- MoTiCrO6 (P42nm): r2SCAN+U ΔE_f -2.53 eV per atom
- Cu3WTi3 (R3m): SevenNet-0 (machine-learned potential) (remark: doubtful: it relaxed to a cell whose proportions differ from the given one's by over 8%) ΔE_f -0.02 eV per atom
- Ni3Si0.5Fe0.5 (Pm-3m), substitutionally disordered alloy: r²SCAN ΔE_f -0.26 eV per atom
- La2CoInO6 (P21/c): r2SCAN+U ΔE_f -2.69 eV per atom
- Al6NiPt5 (Cmmm): r²SCAN ΔE_f -0.95 eV per atom
- Cu4ZrMg2Ge (P4/mmm): SOGGA ΔE_f -0.05 eV per atom
- TaCuCa2O6 (P21/m): r²SCAN ΔE_f -2.60 eV per atom
- TcPbI6 (C2/m): r2SCAN+rVV10 ΔE_f -0.34 eV per atom